DFT results

LaYScAlO6 (space group R3), +0.8% biaxial strain in the (0001) plane; MACE-MPA-0+D3(BJ) (machine-learned potential); energy relative to the unstrained cell: 1.873 meV/atom; mean in-plane stress, positive in tension: 3.155 GPa
Zn4OTe3 (space group P-43m), +1.5% biaxial strain in the (001) plane; DFT-HSE06; energy relative to the unstrained cell: 2.536 meV/atom; mean in-plane stress, positive in tension: 1.123 GPa
BaZrN2 (space group R-3m, no. 166), +0.8% (10-10) biaxial strain; DFT-r2SCAN; energy relative to the unstrained cell: 1.995 meV/atom; mean in-plane stress, positive in tension: 2.672 GPa
ZrIr7 (space group Fm-3m), +2% uniaxial strain along [110], other dimensions held; PET-OMat-S (machine-learned potential); energy relative to the unstrained cell: 9.740 meV/atom; uniaxial stress, positive in tension: 10.11 GPa
alpha-NaFeO2-type SrHfN2, ε_biax = +2% in the (0001) plane, all other strains zero; CHGNet 0.3.0 (machine-learned potential); energy relative to the unstrained cell: 12.10 meV/atom; mean in-plane stress, positive in tension: 6.306 GPa
Cu2HgBrCl2I (space group P1, no. 1), +1.6% (001) biaxial strain; DFT-r2SCAN; energy relative to the unstrained cell: 0.836 meV/atom; mean in-plane stress, positive in tension: 0.299 GPa
C13H11Br2N2Sb (space group Cm, no. 8), -0.8% (001) biaxial strain; DFT-PBEsol; energy relative to the unstrained cell: 0.052 meV/atom; mean in-plane stress, positive in tension: -0.082 GPa
Co6PtGe4 (space group P3m1, no. 156), +3% (0001) biaxial strain; PET-OMat-S (machine-learned potential); energy relative to the unstrained cell: 16.92 meV/atom; mean in-plane stress, positive in tension: 6.669 GPa
ordered Mg0.4Zn0.6O (space group Imm2, no. 44), -3% (001) biaxial strain; rigid-ion Morse (force field); energy relative to the unstrained cell: 5.742 meV/atom; mean in-plane stress, positive in tension: -2.772 GPa
chalcopyrite AgGaS2 (space group I-42d, no. 122), uniaxially strained by +2.4% along [110]; DFT-r2SCAN; energy relative to the unstrained cell: 2.364 meV/atom; uniaxial stress, positive in tension: 1.468 GPa
Ni5LiP (space group P4/mmm, no. 123), [110] axis strained by +4.5%, remaining dimensions unchanged; PET-OMat-S (machine-learned potential); energy relative to the unstrained cell: 16.65 meV/atom; uniaxial stress, positive in tension: 9.631 GPa
ordered SnS0.25Te0.75 (space group R-3m, no. 166), uniaxially strained by +1% along [11-20]; PET-OMAD-S (machine-learned potential); energy relative to the unstrained cell: 0.359 meV/atom; uniaxial stress, positive in tension: 0.378 GPa